Within r2SCAN+rVV10, KNbH2Cl8 in P-1 is found to have an electrons per atom (filled shells, K 3p) of 6.0, a band centre from the valence band top (filled shells, K 3p) of -11.24 eV, an electrons per atom (filled shells, Nb 4d) of 3.4, an electrons per atom (filled shells, H 1s) of 0.4, a band centre from the valence band top (filled shells, H 1s) of -4.72 eV and an electrons per atom (filled shells, Cl 3p) of 5.4.
Within r2SCAN+rVV10, C16H15Br3S2 in P-1 is found to have an electrons per atom (filled shells, C 2p) of 3.1, an electrons per atom (filled shells, H 1s) of 0.7, a band centre from the valence band top (filled shells, H 1s) of -5.36 eV, an electrons per atom (filled shells, S 3p) of 3.9, a band centre from the valence band top (filled shells, S 3p) of -4.23 eV and an electrons per atom (filled shells, Br 4p) of 5.0.
Within r²SCAN, cubic elpasolite Cs2NaEuF6 is found to have an electrons per atom (filled shells, F 2p) of 5.7 and a band centre from the valence band top (filled shells, F 2p) of -2.45 eV.
Within r²SCAN, orthorhombic CsPdPu2S4 in #63 is found to have an electrons per atom (filled shells, Cs 5p) of 6.0, a band centre from the Fermi level (filled shells, Cs 5p) of -8.50 eV, an electrons per atom (filled shells, Pd 4d) of 9.1, a band centre from the Fermi level (filled shells, Pd 4d) of -2.59 eV, an electrons per atom (filled shells, Pu 6d) of 2.1 and an electrons per atom (filled shells, Pu 5f) of 5.3.
Within r²SCAN, orthorhombic Y3ScGa2 in #72 is found to have an electrons per atom (filled shells, Y 4d) of 2.0, a band centre from the Fermi level (filled shells, Y 4d) of -1.44 eV, an electrons per atom (filled shells, Sc 3d) of 1.8, a band centre from the Fermi level (filled shells, Sc 3d) of -1.21 eV, an electrons per atom (filled shells, Ga 4s) of 1.2 and a band centre from the Fermi level (filled shells, Ga 4s) of -6.15 eV.
Within r²SCAN, orthorhombic Zr3Pt in #63 is found to have an electrons per atom (filled shells, Zr 4d) of 3.1, a band centre from the Fermi level (filled shells, Zr 4d) of -1.68 eV, an electrons per atom (filled shells, Pt 5d) of 8.8 and a band centre from the Fermi level (filled shells, Pt 5d) of -4.34 eV.
Within r²SCAN, Rh6InGa5 in Cmmm is found to have an electrons per atom (filled shells, Ga 4s) of 1.0, a band centre from the Fermi level (filled shells, Ga 4s) of -8.21 eV, an electrons per atom (filled shells, Ga 4p) of 2.0 and a band centre from the Fermi level (filled shells, Ga 4p) of -4.84 eV.
Within r²SCAN, tetragonal Au5InSb in #123 is found to have an electrons per atom (filled shells, Sb 5s) of 1.8, a band centre from the Fermi level (filled shells, Sb 5s) of -9.43 eV, an electrons per atom (filled shells, Sb 5p) of 3.5 and a band centre from the Fermi level (filled shells, Sb 5p) of -3.77 eV.
orthorhombic Ce3ZnS6 in #36 was studied in r²SCAN, where its electrons per atom (filled shells, Ce 5d) equals 1.8, its electrons per atom (filled shells, Ce 4f) equals 1.1, its band centre from the Fermi level (filled shells, Ce 4f) equals -0.69 eV, its electrons per atom (filled shells, Zn 3d) equals 10, its band centre from the Fermi level (filled shells, Zn 3d) equals -6.81 eV and its electrons per atom (filled shells, S 3p) equals 4.7.
Within r2SCAN+rVV10, tetragonal HfBi2 in #140 is found to have an electrons per atom (filled shells, Hf 5d) of 3.2, a band centre from the Fermi level (filled shells, Hf 5d) of -2.22 eV, an electrons per atom (filled shells, Bi 6s) of 1.7, a band centre from the Fermi level (filled shells, Bi 6s) of -11.21 eV, an electrons per atom (filled shells, Bi 6p) of 3.3 and a band centre from the Fermi level (filled shells, Bi 6p) of -3.03 eV.
Within r²SCAN, monoclinic SrF3 in #11 is found to have an electrons per atom (filled shells, F 2p) of 5.5 and a band centre from the valence band top (filled shells, F 2p) of -1.18 eV.